hexagonal As1 C2 Hf4 Sb1 in P-6m2 by PBEsol => conventional cell volume 129.3 Å³, number of formula units Z 1
rhombohedral gallium (Ga) in R-3m by PET-MAD-S 1.6 (machine-learned potential) => unit cell volume (hexagonal axes, 36 atoms) 772.7 Å³, volume per atom 21.46 Å³